Calculated properties

Na₃NbO₄ (sodium orthoniobate) [I-43m, no. 217], element: O by harmonic phonons in HSE06 (as a correction to r²SCAN's) => ω_upper/ω_lower of the lowest phonon gap (HSE06, 1 if none) 1.03, HSE06 zero-point energy 60.0 meV per atom, HSE06 vibrational entropy S_vib at 298 K 166.4 J/(mol K), isochoric phonon heat capacity at 298 K (harmonic, HSE06 hybrid functional) 160.0 J/(mol K), HSE06 oxygen phonon band center 425 cm^-1, ⟨F⟩_O (HSE06) 200 N/m
Mo₆Fe₇ [R-3m, no. 166] by DFT-r2SCAN => hull distance 129 meV per atom, cohesive energy (E_coh) 4.98 eV atom⁻¹, total density of states (TDOS) at EF 0.95 per eV per atom, Sommerfeld parameter γ from the bare DOS at EF 29.1 mJ/(mol K²), density 9.29 g cm⁻³
La₂Pt₅Si [Imm2, no. 44] by DFT-r2SCAN => hull distance 68 meV per atom, cohesive energy (E_coh) 6.22 eV atom⁻¹, total density of states (TDOS) at EF 0.25 per eV per atom, Sommerfeld parameter γ from the bare DOS at EF 4.72 mJ/(mol K²), density 12.45 g cm⁻³, ΔEf with SOC -1.056 eV atom⁻¹
Y₂ScCu₂ [P4/mbm, no. 127] by DFT-r2SCAN => hull distance 69 meV per atom, cohesive energy (E_coh) 4.15 eV atom⁻¹, total density of states (TDOS) at EF 0.97 per eV per atom, Sommerfeld parameter γ from the bare DOS at EF 11.45 mJ/(mol K²), density 5.23 g cm⁻³